Simulation summary

Yb(NH2)2 (I41/amd) was studied in r²SCAN, where its magnetic moment equals 0.11 μB/formula unit.

orthorhombic perovskite NaMnF3 was studied in r2SCAN+U (remark: in its own antiferromagnetic order), where its magnetic moment equals 0.00 μB/formula unit.

EuBiO2I (P21/m) was studied in r²SCAN, where its magnetic moment equals 7.0 μB/formula unit.

Within r2SCAN+U, CoPuF6 (R-3) is found to have a magnetic moment of 1.00 μB/formula unit.

Within r²SCAN, ZrAl2 (Imma) is found to have a magnetic moment of 0.00 μB/formula unit.

VPd15B8 (Cm) was studied in r²SCAN, where its magnetic moment equals 2.62 μB/formula unit.

Within r2SCAN+U, LiCrF5 (P21/c) (remark: the magnetic order is undecided) is found to have a magnetic moment of 2.00 μB/formula unit.

Within r2SCAN+rVV10, Ag3SnCl8 (C222) is found to have a magnetic moment of 0.23 μB/formula unit.

Sr2AgAs2H (P3m1) was studied in r²SCAN, where its magnetic moment equals 0.00 μB/formula unit.

Within rev-vdW-DF2, Ge2MnTe4 (R-3m) (remark: other calculations of this phase find no net moment) is found to have a magnetic moment of 3.00 μB/formula unit.

Al8F25 (P-42m) was studied in r²SCAN, where its magnetic moment equals 0.00 μB/formula unit.

Within r²SCAN, KSr2Ir6Si6 (Fmmm) is found to have a magnetic moment of 0.00 μB/formula unit.

Within r²SCAN, Ti4C3Bi (P21/m) (remark: the magnetic order is undecided) is found to have a magnetic moment of 0.00 μB/formula unit.

Within r²SCAN, LiInS2 (Cm) is found to have a magnetic moment of 0.00 μB/formula unit.

Within LDA, Ba2RuTaO6 (Fm-3m) is found to have a magnetic moment of 0.91 μB/formula unit.

MoRuIrO6 (P3m1) was studied in LDA (remark: another spin order may be lower), where its magnetic moment equals 1.82 μB/formula unit.

Within PBE+D3(BJ), Hf3V2Te10 (P-3m1) (remark: another spin order may be lower) is found to have a magnetic moment of 2.50 μB/formula unit.

Within r²SCAN, KSc3In2Se6 (Cmcm) is found to have a magnetic moment of 0.00 μB/formula unit.

Within r²SCAN, ScCo47Ga16 (Fmm2) is found to have a magnetic moment of 77.46 μB/formula unit.

Within GGA-PBE, Ba2Mn2Sb2O (P63/mmc) (remark: not the ground state) is found to have a magnetic moment of 9.58 μB/formula unit.

Lu2Mn3Se6 (C222) was studied in r2SCAN+rVV10, where its magnetic moment equals 5.00 μB/formula unit.

EuPS3 (P21/c) was studied in GGA-PBE, where its magnetic moment equals 7.0 μB/formula unit.

Within r²SCAN, Nb2V9SiB6 (P4/mcc) is found to have a magnetic moment of 0.00 μB/formula unit.

Within r²SCAN, YMn8Fe4 (Cm) is found to have a magnetic moment of 1.41 μB/formula unit.

Ta2BC (Cmcm) was studied in r²SCAN, where its magnetic moment equals 0.00 μB/formula unit.

CuF2 (Cmce) was studied in rVV10 (remark: another spin order may be lower), where its magnetic moment equals 0.99 μB/formula unit.

ScMnPt2 (P4/mmm) was studied in LDA (remark: other calculations of this phase find no net moment), where its magnetic moment equals 3.87 μB/formula unit.

Gd4BiSbS4 (P4/mmm) was studied in BEEF-vdW (remark: another spin order may be lower), where its magnetic moment equals 27.63 μB/formula unit.

NiZnNI (R3m) was studied in GGA-PBE (remark: another spin order may be lower), where its magnetic moment equals 1.71 μB/formula unit.

Within r²SCAN, MnIrGe (P-62m) is found to have a magnetic moment of 0.00 μB/formula unit.

SiC (P-6m2) was studied in r²SCAN, where its magnetic moment equals 0.00 μB/formula unit.

Y2Sc3Ni3 (Pbcm) was studied in r²SCAN (remark: the magnetic order is undecided), where its magnetic moment equals 0.67 μB/formula unit.